Simulation summary

According to rVV10, TlCl2Br (Cm) has a unit cell volume (16 atoms) of 480.9 Å³.
At the r²SCAN level, Rb2AgCrCl6 (Fm-3m, cubic) shows a unit cell volume (Z = 4) of 1030 Å³.
According to PET-OMat-S (machine-learned potential), InSnP (F-43m, cubic) has a unit cell volume of 340.3 Å³, a number of atoms in the cell of 12 and a volume per atom of 28.36 Å³.
At the HSE06+D3(BJ) level, C6H12CuN2O8 (P-1, triclinic) shows a unit cell volume (29 atoms) of 264.0 Å³.
At the GGA-PBEsol level, In4AlP3Sb2 (Imm2) shows a unit cell volume (20 atoms) of 554.0 Å³.
According to r²SCAN, Y2Rh5InAl2 (P4/mbm, tetragonal) has a unit cell volume of 340.6 Å³ and a number of atoms in the cell of 20.
At the SevenNet-0 (machine-learned potential) level, PbCdSn2Se4 (Pmmm) shows a unit cell volume of 216.9 Å³ and a number of formula units Z of 1.
According to GGA-PBEsol, MnNi6Co (Amm2, orthorhombic) has a unit cell volume of 169.9 Å³, a number of formula units Z of 2 and a volume per atom of 10.62 Å³.
According to vdW-DF2, orthorhombic bixbyite manganese sesquioxide has a unit cell volume of 900.0 Å³ and a number of atoms in the cell of 80.
According to r2SCAN+rVV10, Hg4Se3S (Pmn21, orthorhombic) has a unit cell volume of 450.1 Å³ and a number of formula units Z of 2.
According to CHGNet 0.3.0 (machine-learned potential), Ca2LaNbO6 (R3, rhombohedral) has a unit cell volume (hexagonal axes, 30 atoms) of 445.5 Å³.
According to r²SCAN, Ba2Zn3Sn (P6/mmm, hexagonal) has a unit cell volume (Z = 2) of 364.1 Å³.
At the r2SCAN+rVV10 level, TaPd6Sn (P4/mmm, tetragonal) shows a unit cell volume (Z = 1) of 123.5 Å³ and a volume per atom of 15.44 Å³.
At the r2SCAN+rVV10 level, LiBaYO3 (Cmcm, orthorhombic) shows a unit cell volume of 347.0 Å³ and a number of atoms in the cell of 24.
At the r²SCAN level, tungsten disilicide (WSi2) (Fddd, orthorhombic) shows a unit cell volume of 964.1 Å³, a number of atoms in the cell of 72 and a volume per atom of 13.39 Å³.
At the PET-OMat-S (machine-learned potential) level, Hf2TaC3 (I4/mmm, tetragonal) shows a unit cell volume of 144.4 Å³ and a number of atoms in the cell of 12.
According to r²SCAN, VMn (Cmmm, orthorhombic) has a unit cell volume (Z = 2) of 53.92 Å³.
According to GGA-PBEsol, AgGeBi (P3m1) has a unit cell volume (Z = 1) of 68.70 Å³ and a volume per atom of 22.90 Å³.
According to GGA-PBE, linnaeite (tricobalt tetrasulfide) has a unit cell volume of 801.2 Å³ and a number of formula units Z of 8.
According to MACE-MPA-0 (machine-learned potential), BaSi2 (P6/mmm) has a unit cell volume (3 atoms) of 76.95 Å³.
According to r2SCAN+D3(BJ)-ATM, MgYCuAsP (Cm, monoclinic) has a unit cell volume of 389.8 Å³ and a number of formula units Z of 4.
At the r2SCAN+rVV10 level, CeTiO4 (I41/amd, tetragonal) shows a unit cell volume (24 atoms) of 334.6 Å³ and a volume per atom of 13.94 Å³.
According to r²SCAN, V5Zn2C3 (R-3m, rhombohedral) has a unit cell volume (hexagonal axes) of 338.1 Å³, a number of formula units Z of 3 and a volume per atom of 11.27 Å³.
At the GGA-PBEsol level, Na3TlTe3 (Pm-3m, cubic) shows a unit cell volume (7 atoms) of 240.3 Å³.
At the revTPSS level, ZrTiW2Si2 (P4mm) shows a unit cell volume of 96.68 Å³ and a number of formula units Z of 1.
According to SevenNet-l3i5 (machine-learned potential), NbMn2 (P63/mmc) has a unit cell volume of 159.1 Å³ and a number of formula units Z of 4.
At the r2SCAN+rVV10 level, CsTh2Sb3 (P-3m1, trigonal) shows a unit cell volume (6 atoms) of 231.8 Å³ and a volume per atom of 38.63 Å³.
According to r2SCAN+rVV10, Rb2VCl4 (I4/mmm, tetragonal) has a unit cell volume of 388.4 Å³ and a number of formula units Z of 2.
According to r²SCAN, Na2NpSnO6 (P21/c) has a unit cell volume of 254.0 Å³, a number of formula units Z of 2 and a volume per atom of 12.70 Å³.
According to PET-OMat-S (machine-learned potential), lithium vanadium disulfide (LiVS2) (C2/m, monoclinic) has a unit cell volume (Z = 2) of 118.1 Å³.
At the PET-MAD-S 1.6 (machine-learned potential) level, KBrI2 (P63/mmc, hexagonal) shows a unit cell volume of 457.5 Å³ and a number of atoms in the cell of 8.
According to r²SCAN, Hf4CuSi4 (C2/m, monoclinic) has a unit cell volume (18 atoms) of 293.6 Å³.